First-principles data

Within r²SCAN+rVV10, Sc5AsS4 [Immm] is found to have a cell volume V of 361.6 Å³, a number of atoms in the cell of 20 and a volume per atom of 18.08 Å³.
rhombohedral Cd5 Mg2 Se7 [R3m] was studied in PBEsol, where its cell volume V (hexagonal axes) equals 1157 Å³ and its number of atoms in the cell equals 42.
tetragonal Co3 Zn5 [P4/mmm] was studied in r2SCAN, where its cell volume V equals 100.2 Å³, its number of formula units Z equals 1 and its volume per atom equals 12.52 Å³.
Within TM, TiNbGa2As2 [P4mm] is found to have a cell volume V (Z = 1) of 99.25 Å³ and a volume per atom of 16.54 Å³.
Within r2SCAN, hexagonal Au1 Be3 Sc3 Si2 [P-62m] is found to have a cell volume V (Z = 1) of 135.7 Å³.
Within RPBE, SrAuAs [P63/mmc] is found to have a cell volume V of 159.1 Å³ and a number of formula units Z of 2.
Within PET-MAD-S 1.6 (machine-learned potential), TaH [Cccm] is found to have a cell volume V (8 atoms) of 81.42 Å³.
Within MACE-MPA-0 (machine-learned potential), orthorhombic N2 S1 Sc3 [Immm] is found to have a cell volume V (Z = 2) of 159.4 Å³ and a volume per atom of 13.29 Å³.